First-principles data

Tersoff (force field) predicts that R8 germanium (remark: doubtful) has a cell volume (hexagonal axes) of 503.5 Å³, a number of atoms in the cell of 24 and a volume per atom of 20.98 Å³. GFN1-xTB (tight binding) gives MoW7 in P-4m2 a unit cell volume of 142.4 Å³ and a number of atoms in the cell of 8. HSE06 gives ZnPb4S5 in I4 a unit cell volume of 499.8 Å³ and a number of atoms in the cell of 20. r²SCAN gives FeMoSr in P4/nmm a unit cell volume (6 atoms) of 157.7 Å³ and a volume per atom of 26.29 Å³. r2SCANh gives MnZnSi2O6 in P2_1/c a cell volume of 435.6 Å³ and a number of formula units Z of 4. PBEsol predicts that LiMg2Au in Fm-3m has a cell volume V of 276.3 Å³ and a number of formula units Z of 4. rev-vdW-DF2 predicts that Al2B5N4As3 in Imm2 has a unit cell volume of 333.2 Å³ and a number of atoms in the cell of 28. EAM (force field) gives CuAu5Ag in Imm2 a conventional cell volume (Z = 2) of 227.2 Å³.